{"compound": "AlCu2SSe2", "space_group": "Cc", "method": "DFT (r2SCAN)", "elastic constant (C11) [GPa]": 119, "elastic constant (C12) [GPa]": 59.5, "elastic constant (C13) [GPa]": 53.5, "elastic constant (C22) [GPa]": 122, "elastic constant (C23) [GPa]": 50.3, "elastic constant (C33) [GPa]": 126}
{"compound": "LaO8Rb3Sb2", "space_group": "P-3m1", "method": "DFT (r2SCAN)", "electrons per atom (filled shells, Sb 5s)": 0.7, "band centre from the valence band top (filled shells, Sb 5s) [eV]": -6.44, "electrons per atom (filled shells, Sb 5p)": 1.2, "band centre from the valence band top (filled shells, Sb 5p) [eV]": -3.09, "electrons per atom (filled shells, O 2p)": 5.0, "band centre from the valence band top (filled shells, O 2p) [eV]": -1.37}
{"compound": "Rb3RhH6 (rubidium rhodium hydride)", "space_group": "Fm-3m", "system": "at 3 gigapascals", "method": "DFT-PBEsol", "median energy of the optical transitions [eV]": 6.465}
{"compound": "NdAg2Ge2 (neodymium silver germanide)", "space_group": "I4/mmm", "method": "DFT (r2SCAN)", "rms displacement along one axis at 0 K (Nd) [Å]": 0.037, "rms displacement along one axis at 0 K (Ag) [Å]": 0.043, "rms displacement along one axis at 0 K (Ge) [Å]": 0.042}
{"compound": "CaO8TeZr2", "space_group": "Cmmm", "system": "substitutional aluminum on the zirconium site, in the growth regime where the defect forms most readily", "method": "r²SCAN with HSE06 band edges", "formation energy with Fermi level at valence band top (charge +2) [eV]": 1.17, "formation energy with Fermi level at valence band top (charge +1) [eV]": 0.98, "formation energy with Fermi level at valence band top (charge 0) [eV]": 2.40, "formation energy with Fermi level at valence band top (charge -1) [eV]": 3.89}
{"compound": "Be2O7Si2Sr", "space_group": "Pmn21", "method": "DFT (r2SCAN)", "mean Bader charge (Sr) [e]": 1.72, "mean Bader charge (Be) [e]": 1.76, "mean Bader charge (Si) [e]": 3.32, "mean Bader charge (O) [e]": -1.70}
{"compound": "Mn2SiF8", "space_group": "C2/m", "method": "r²SCAN+U", "field gradient Vzz (Mn) [×10²¹ V/m²]": -3.77, "field gradient's asymmetry (Mn)": 0.90, "quadrupole coupling size (Mn) [MHz]": 30.1, "highest NQR line (Mn) [MHz]": 8.10, "field gradient Vzz (Si) [×10²¹ V/m²]": -1.98, "field gradient's asymmetry (Si)": 0.08}
{"compound": "Cd3HgTe4 (cadmium mercury telluride)", "space_group": "P-43m", "method": "DFT (LDA)", "remark": "doubtful: it includes the strain energy of another functional's geometry", "energy of mixing from CdTe and HgTe in the F-43m structure [meV/atom]": 2.980}
{"compound": "K2TaNbO6 (potassium tantalum niobium oxide)", "space_group": "Cm", "system": "+1% [001] uniaxial strain", "method": "r²SCAN+D3(BJ)-ATM", "mean electronic relative permittivity": 4.857, "long-wavelength refractive index (mean over directions)": 2.204, "expt.": "KTa0.5Nb0.5O3 (alloy): refractive index 2.275 (film, at 488 nm)"}
{"compound": "AgAl3As2Te2", "space_group": "P-4m2", "system": "tellurium-on-aluminum antisite, 2f site at (0.5, 0.5, 0.28)", "method": "r²SCAN+rVV10 with HSE06 band edges", "transition level above valence band (+1/0) [eV]": 0.38, "transition level below conduction band (+1/0) [eV]": 1.15, "transition level above valence band (0/-1) [eV]": 0.44, "transition level below conduction band (0/-1) [eV]": 1.09, "transition level above valence band (-1/-2) [eV]": 1.29, "transition level below conduction band (-1/-2) [eV]": 0.24}
{"compound": "NaTlP2O7", "space_group": "P-1", "method": "hybrid DFT (HSE06)", "theoretical band gap [eV]": 3.55}
{"compound": "Hf-Nb-Mo compound HfNbMo4", "space_group": "Cmmm", "method": "DFT (r2SCAN)", "reflectance (450 nm) [%]": 60, "reflectance (550 nm) [%]": 59, "reflectance (633 nm) [%]": 59, "reflectance (650 nm) [%]": 60}